First-principles data

| Formula | Symmetry | System | Method | Median free path of the heat carriers [nm] | Median group velocity v_g of the heat carriers [km s⁻¹] | Thermal-conductivity-weighted median phonon lifetime [ps] |
|---|---|---|---|---|---|---|
| Ru3Nb2Ge2 | R3m | T = 300 K | r2SCAN meta-GGA | 30 | 2.8 | 11 |
| pyrochlore gadolinium stannate | - | T = 600 K | r2SCAN meta-GGA | 25 | 3.3 | 6.0 |
| VTiO4 | C2/m | T = 300 K | r2SCAN+U | 45 | 3.7 | 9.5 |
| CeLi2N2 | P-3m1 | T = 300 K | r2SCAN meta-GGA | 31 | 3.6 | 8.6 |
| Tl6TeO12 | R-3 | T = 600 K | r2SCAN meta-GGA | 22 | 2.0 | 7.2 |
| RbH3P2O6 | P-1 | T = 300 K | r2SCAN meta-GGA | 2.8 | 1.7 | 1.9 |